Computed values

According to HSE12, In6HgTe4 (P-1) has a calculated band gap of 0.00 eV.
Measurements on unstrained As2Te3 (amorphous) find an optical gap of 0.83 eV (298 K, Tauc gap). At the HISS level, rhombohedral As2Te3 ((0001)-plane biaxial strain: -1.6%) shows a calculated band gap of 0.65 eV.
At the HSE06 hybrid DFT level, orthorhombic YbPtSi (Pnma) shows a calculated band gap of 0.00 eV.
At the r2SCAN meta-GGA level, NaEuRhH6 (F-43m) shows a calculated band gap of 0.00 eV.